Calculated properties

* TaAu3 (space group P-6m2): HSE volume of the conventional unit cell (4 atoms) 70.68 Å³
* B3NPAs (space group P3m1): GGA-PBEsol unit cell volume 62.37 Å³, number of formula units Z 1, volume per atom 10.39 Å³
* InGeSb (space group R3m): GGA-PBEsol conventional cell volume (hexagonal axes, 18 atoms) 458.7 Å³, volume per atom 25.48 Å³
* NaLaTi2O6 (space group I-42m): GGA-PBE unit cell volume (20 atoms) 235.5 Å³